Calculated properties

Compound & Space group & Theory & Result \\
\hline
TlAs4O6Br & P6/mmm & rev-vdW-DF2 & conventional cell volume 222.1 Å³; number of atoms in the cell 12; volume per atom 18.51 Å³ \\
CaAl4SiN6 & P21 & DFT (r2SCAN) & cell volume V (Z = 2) 266.4 Å³; volume per atom 11.10 Å³ \\
Ag3InTiSe4 & P-43m & rMS-RPBEl & volume of the unit cell (Z = 1) 260.2 Å³ \\
ScCo2B2 & I4/mmm & DFT (r2SCAN) & unit cell volume 101.0 Å³; number of atoms in the cell 10 \\
MgTiCu2 & Fm-3m & DFT (LDA) & cell volume 217.8 Å³; number of atoms in the cell 16; volume per atom 13.61 Å³ \\
antimony pentoxide & Fdd2 & DFT (PBEsol) & unit cell volume (56 atoms) 808.5 Å³; volume per atom 14.44 Å³ \\
HgTi2Si2N5 & P-3m1 & r2SCAN+rVV10 & unit cell volume (Z = 1) 114.9 Å³; volume per atom 11.49 Å³ \\
ScLuTe3 & Cmc21 & r2SCAN+rVV10 & conventional cell volume 638.6 Å³; number of formula units Z 4 \\
MgZn3Se4 & R3m & vdW-DF-cx+U & volume of the conventional unit cell (hexagonal axes) 557.7 Å³; number of formula units Z 3 \\
CoNiSi2 & Pmc21 & GFN1-xTB (tight binding) & unit cell volume (Z = 2) 103.6 Å³ \\
MoRu2Co & Pmm2 & DFT (PBEsol) & unit cell volume 103.7 Å³; number of formula units Z 2; volume per atom 12.96 Å³ \\
Rb2CuInF6 & Fm-3m & DFT (PBEsol) & unit cell volume 624.9 Å³; number of atoms in the cell 40 \\
rocksalt titanium carbide & Fm-3m & RPBE & unit cell volume 82.55 Å³; number of atoms in the cell 8 \\
Ga4AlP2As3 & R3m & DFT (PBEsol) & unit cell volume (hexagonal axes, 30 atoms) 649.9 Å³ \\
yttrium cobaltite & R-3c & MACE-MPA-0+D3(BJ) (machine-learned potential) & volume of the unit cell (hexagonal axes, 30 atoms) 322.1 Å³ \\
Ti2GaSn & I-4m2 & DFT (r2SCAN) & cell volume V (8 atoms) 140.2 Å³ \\